DFT results

According to r2SCAN with HSE06 band edges, the point defect N(Ga) in Ga7InN8 (Cm) (4b site (0.34, 0.25, 0.17)) (remark: further charges may be stable) has a zero-phonon line for electron capture in charge state +1 of 1.52 eV, a lattice reorganization energy λ (e⁻ capture, initial q = +1) of 1.26 eV, a ⟨ħω⟩ (e⁻ capture, initial q = +1) of 36 meV, a lower-bound estimate of the Huang–Rhys parameter S for electron trapping in charge state +1 of 34.8 and a classical activation energy for non-radiative electron capture by a centre of charge +1 of 0.01 eV. According to r2SCAN with HSE06 band edges, the point defect Al(Si) in sanbornite (BaSi2O5) has a zero-phonon line for electron capture in charge state 0 of 4.92 eV, a lattice reorganization energy λ (e⁻ capture, initial q = 0) of 1.50 eV, a ⟨ħω⟩ (e⁻ capture, initial q = 0) of 60 meV, a lower-bound estimate of the Huang–Rhys parameter S for electron trapping in charge state 0 of 24.8 and a peak emission energy E_em for electron capture at charge 0 (if radiative) of 3.43 eV.